Calculations on BaGd2NiO5 (Immm, no. 71) with r2SCAN+U, quasi-harmonic to first order, at constant pressure, with the electrons' part, if any yield a heat capacity at constant pressure at 300 K (r2SCAN+U) of 195.3 J/(mol K).
Calculations on double perovskite Ba2MnWO6 (Fm-3m, no. 225) with r2SCAN+U, quasi-harmonic to first order, at constant pressure, with the electrons' part, if any yield a heat capacity at constant pressure at 300 K (r2SCAN+U) of 208 J/(mol K).
In the lab, MnBr2 (P-3m1) shows a heat capacity of 75.3 J/(mol K) (C6, 298.15 K). Calculations on MnBr2 (P-3m1) with r2SCAN+U+rVV10, quasi-harmonic to first order, at constant pressure, with the electrons' part, if any yield a heat capacity at constant pressure at 300 K (r2SCAN+U) of 73.8 J/(mol K).
With r2SCAN+U, quasi-harmonic to first order, at constant pressure, with the electrons' part, if any, we obtain for Cd3MnO4 (I4/mmm) a heat capacity at constant pressure at 300 K (r2SCAN+U) of 181.6 J/(mol K).
With r2SCAN+U, quasi-harmonic to first order, at constant pressure, with the electrons' part, if any, we obtain for NiTiF6 (R-3, no. 148) a heat capacity at constant pressure at 300 K (r2SCAN+U) of 165.6 J/(mol K).
With r2SCAN+U, quasi-harmonic to first order, at constant pressure, with the electrons' part, if any, we obtain for MnSiF6 (R-3, no. 148) a heat capacity at constant pressure at 300 K (r2SCAN+U) of 153.6 J/(mol K).
With r2SCAN+U, quasi-harmonic to first order, at constant pressure, with the electrons' part, if any, we obtain for Cs3NiO3 (P2_1/c, no. 14) a heat capacity at constant pressure at 300 K (r2SCAN+U) of 160.3 J/(mol K).
Calculations on La2NiO4 (P4_2/ncm, no. 138) with r2SCAN+U, quasi-harmonic to first order, at constant pressure, with the electrons' part, if any yield a heat capacity at constant pressure at 300 K (r2SCAN+U) of 149.8 J/(mol K).
With r2SCAN+U, quasi-harmonic to first order, at constant pressure, with the electrons' part, if any, we obtain for Li11Mn13O32 (C2/m, no. 12) a heat capacity at constant pressure at 300 K (r2SCAN+U) of 1002 J/(mol K).
Calculations on double perovskite La2MnTiO6 with r2SCAN+U, quasi-harmonic to first order, at constant pressure, with the electrons' part, if any yield a heat capacity at constant pressure at 300 K (r2SCAN+U) of 208 J/(mol K).
Calculations on Ni2V2O7 (P2_1/c, no. 14) with r2SCAN+U, quasi-harmonic to first order, at constant pressure, with the electrons' part, if any yield a heat capacity at constant pressure at 300 K (r2SCAN+U) of 201 J/(mol K).